formula; space group; case; functional; result; measured
rhombohedral F₆NaSb; #148; -; r2SCAN; "crystal density 3.55 g cm⁻³; energy relative to the most stable decomposition products -197 meV per atom"; -
hexagonal AgCdLa; #189; -; r2SCAN; "crystal density 7.74 g cm⁻³; energy relative to the most stable decomposition products -3 meV per atom; atomization energy per atom 2.99 eV atom⁻¹; DOS at the Fermi level 0.92 per eV per atom"; -
rhombohedral Br₆CuInRb₂; #148; -; r2SCAN+rVV10; "crystal density 4.63 g cm⁻³; atomization energy per atom 3.01 eV atom⁻¹"; -
Li2WO4-IV; C2/c; -; r2SCAN+rVV10; "crystal density 6.29 g cm⁻³; energy relative to the most stable decomposition products 18 meV per atom; atomization energy per atom 5.72 eV atom⁻¹"; -
tetragonal Fe₃Ga₂Mn₆Ni; #119; -; r2SCAN; "crystal density 7.57 g cm⁻³; atomization energy per atom 3.74 eV atom⁻¹; DOS at the Fermi level 0.42 per eV per atom"; -
Pd2ZnAl; Fm-3m; -; r2SCAN; "crystal density 9.02 g cm⁻³; energy relative to the most stable decomposition products 12 meV per atom; atomization energy per atom 4.06 eV atom⁻¹; DOS at the Fermi level 0.34 per eV per atom"; -
rhombohedral B₃Na₂Si; #166; -; r2SCAN+rVV10; "crystal density 2.02 g cm⁻³; energy relative to the most stable decomposition products 46 meV per atom; atomization energy per atom 4.41 eV atom⁻¹"; -
hexagonal CaNiO₃; #182; -; r2SCAN; "crystal density 4.00 g cm⁻³; energy relative to the most stable decomposition products -19 meV per atom; atomization energy per atom 4.98 eV atom⁻¹"; -
tetragonal BTa₂; #140; -; r2SCAN; "crystal density 15.19 g cm⁻³; energy relative to the most stable decomposition products 33 meV per atom; atomization energy per atom 7.95 eV atom⁻¹; DOS at the Fermi level 0.44 per eV per atom"; density = 15.16 g/cm³ (X-ray)
Cu3GaS4; I-42m; -; r2SCAN; "crystal density 4.48 g cm⁻³; energy relative to the most stable decomposition products -1 meV per atom; DOS at the Fermi level 0.76 per eV per atom"; -
tetragonal BaMgSn; #129; -; PBE; "crystal density 4.63 g cm⁻³; atomization energy per atom 2.78 eV atom⁻¹; DOS at the Fermi level 0.12 per eV per atom"; -
cubic KPtRb; #216; -; r2SCAN; "crystal density 4.64 g cm⁻³; energy relative to the most stable decomposition products 150 meV per atom; atomization energy per atom 2.45 eV atom⁻¹"; -
brannerite-type O₆V₂Zn; -; -; r2SCAN+rVV10; "crystal density 4.51 g cm⁻³; energy relative to the most stable decomposition products -18 meV per atom; atomization energy per atom 5.55 eV atom⁻¹"; O6V2Zn (C2): density = 4.38 g/cm³ (single crystal, X-ray density)
cubic Br₆CuRb₂Rh; #225; -; r2SCAN+rVV10; "crystal density 5.04 g cm⁻³; energy relative to the most stable decomposition products 33 meV per atom; atomization energy per atom 3.13 eV atom⁻¹"; -
Pt2B2Xe; I4/mmm; no spin; r2SCAN+rVV10; "crystal density 7.35 g cm⁻³; atomization energy per atom 4.62 eV atom⁻¹; DOS at the Fermi level 0.49 per eV per atom"; -
Cs2RbAs; P63/mmc; -; r2SCAN+rVV10; "crystal density 3.95 g cm⁻³; energy relative to the most stable decomposition products -2 meV per atom; atomization energy per atom 1.82 eV atom⁻¹"; -